| formula | space group | case | theory | result |
|---|---|---|---|---|
| sodium lanthanum titanium oxide NaLaTi2O6 | P2_1/m, No. 11 | - | r2SCAN | weighted surface energy γ̄ (Wulff shape) 0.73 J/m2; percentage of total facet area from the dominant form in the equilibrium morphology 48 %; degree of flatness of the equilibrium particle shape 1.89; elongation of the equilibrium crystal habit 1.11; ECS sphericity 0.81; nanoparticle formation energy (size 5 nm) -3.203 eV atom⁻¹ |
| calcium iridium iodide Ca2Ir2I | P-6m2, No. 187 | face: (0 0 1) | r2SCAN | weighted surface energy γ̄ (Wulff shape) 0.59 J/m2; percentage of total facet area from the dominant form in the equilibrium morphology 51 %; degree of flatness of the equilibrium particle shape 3.11; elongation of the equilibrium crystal habit 1; ECS sphericity 0.76; nanoparticle formation energy (size 5 nm) -0.763 eV atom⁻¹ |
| BaCdOSe | P6_3mc, No. 186 | - | r2SCAN | weighted surface energy γ̄ (Wulff shape) 0.54 J/m2; degree of flatness of the equilibrium particle shape 1; nanoparticle formation energy (size 5 nm) -1.757 eV atom⁻¹ |